Simulation summary

At the r²SCAN level, ZnTa2O6 [P321] shows a highest phonon frequency ω_max of 887 cm-1, a phonon band center of 364 cm-1, a Debye temperature from the mean phonon frequency of 698 K, a maximum phonon gap of 87 cm-1, a phonon zero-point energy EZP of 67.7 meV/atom and a specific heat capacity at constant volume cV (T = 298 K) of 0.326 J/(g K).
At the r²SCAN level, TiTaSbO6 [P-1] shows a static εr of 42.
At the r2SCAN+rVV10 level, CsBiMgBr6 [P312] shows a hole effective mass in the ab plane of 10 m_0 and a hole effective mass along c of 46 m_0.
According to r²SCAN, CsRh2As2 [I4/mmm] has a bulk modulus B0 of 52 GPa.
At the r²SCAN level, ScZrPd4Ga2 [P-6m2] shows a wavelength of the reflectance dip of 620 nm and a reflectance at the dip of 35 %.
At the r²SCAN level, Ca2Zn3 [Immm] shows a N_3d(EF) of Ca in states/(eV·Ca atom) of 0.66 and a N_3d(EF) of Zn in states/(eV·Zn atom) of 0.007.
According to r2SCAN+rVV10 with HSE06 band edges, substitutional O on the As site in Sr2MgAs2 [Cmc2_1] (Wyck. 4a, frac. coords. 0 0.17 0.73) has an emission FWHM at 300 K for hole capture in charge state 0 of 0.37 eV.
According to r2SCAN+rVV10, Bi4Te3Se3 [R3m] has a root-mean-square displacement of bismuth along the c axis at 298 K of 0.131 Å, a u_rms of Bi perpendicular to c at 298 K of 0.107 Å, a root-mean-square displacement of tellurium along the c axis at 298 K of 0.120 Å, a u_rms of Te perpendicular to c at 298 K of 0.104 Å, a root-mean-square displacement of selenium along the c axis at 298 K of 0.113 Å and a u_rms of Se perpendicular to c at 298 K of 0.101 Å.
According to r2SCAN+rVV10, CsGaTe2 [C2/c] has a C46 of 0.0 GPa.
According to HSE12, a neutral Te-site vacancy (site 5 of 5) in Mo2V2S3Te5 [P3m1] (cell size N_atoms = 36) has a total spin moment ms of the cell of 8.187 Bohr magnetons and a maximum spin magnetic moment on a single atom of 1.836 Bohr magnetons.
According to r²SCAN, LaMnB4 [Pbam] has a magnitude of CQ(Mn) of 33.8 MHz and a highest-frequency Mn NQR line of 9.77 MHz.
At the GGA-PBEsol level, In5GaAs3PSb2 [P1] (under biaxial strain of -1.2% in the (010) plane) shows a lowest optical-branch frequency at the BZ center (negative for an imaginary mode) of 38.12 cm-1.
At the r2SCAN+U level, TiGeMoO6 [P-31c] shows an rms atomic displacement of titanium per Cartesian direction at 298 K of 0.070 Å, an rms atomic displacement of germanium per Cartesian direction at 298 K of 0.060 Å, an rms atomic displacement of molybdenum per Cartesian direction at 298 K of 0.054 Å and an rms atomic displacement of oxygen per Cartesian direction at 298 K of 0.071 Å.
According to r²SCAN, ZnSnAsP [Cc] has a largest linear electro-optic coefficient of 3.80 pm/V, a maximum electro-optic figure of merit n³r of 161 pm/V and a highest n³r normalized by the relative permittivity in the field direction of 11.2 pm/V.
At the r²SCAN level, Mn3Se2S4 [Pbca] shows an average volume per atom of 20 Å³ per atom.
According to r²SCAN, NaPuS2 [R-3m] has an electron effective mass for density of states calculations of 14 m_0, an effective density of states for electrons at T = 300 K of 1.3e+21 per cm³, a separation between the lowest conduction band and the next one of the same spin of 0.05 eV, an energy separation to the opposite-spin conduction band minimum of 1.16 eV, a valence-band hole effective mass of 0.69 m_0 and an effective hole mass for density of states calculations of 0.66 m_0.
At the r²SCAN level, Ruddlesden-Popper Ca4Ti3O10 shows an average QTAIM atomic volume of Ca of 11.6 Å^3, an average QTAIM atomic volume of Ti of 6.7 Å^3 and an average QTAIM atomic volume of O of 13.2 Å^3.
At the r²SCAN level, Ti2ZnO [Cmcm] (remark: the magnetic order is undecided) shows a net magnetic moment μ of 0.0 Bohr magnetons per atom.
According to r2SCAN+rVV10, NaSn3SbTe5 [R3m] has an average volume per atom of 32 Å³ per atom.
At the r2SCAN+SOC level, Hf2TaNbSiGe [C2/c] shows an average DOS within approximately ±0.4 eV of the Fermi level of 0.455 states/eV per atom.
At the r²SCAN level, ScNi4Cu8 [I4/mmm] shows a magnitude of CQ(Ni) of 9.86 MHz and a highest-frequency Ni NQR line of 5.38 MHz.
At the HSE level, Pt(SO4)2 [P21/c] shows a largest unsigned sphere-projected magnetic moment among oxygen sites of 0.25 Bohr magnetons and a largest unsigned sphere-projected magnetic moment among platinum sites of 0.19 Bohr magnetons.
According to r2SCAN+rVV10, AsP5 [Cm] has a convex hull distance ΔE_hull of 30 meV/atom, a cohesive energy of 3.44 eV per atom and a density ρ of 3.07 g cm⁻³.
According to r²SCAN, SrPtGa3 [Cmcm] has a C44 of 42.2 GPa, a C55 of 64.1 GPa and a C66 of 41.4 GPa.